Calculated properties

At the r2SCAN+U level, Na3 O6 Sr2 W1 (C2/m) shows an electron effective mass for density of states calculations of 4.9 m0, an effective density of states for electrons at T = 300 K of 2.7e+20 cm^-3, a ΔE to next CB (same spin) of 0.10 eV, a hole mass of 25 m0, a mh* (DOS) of 14 m0 and a NV (300 K) of 1.3e+21 cm^-3.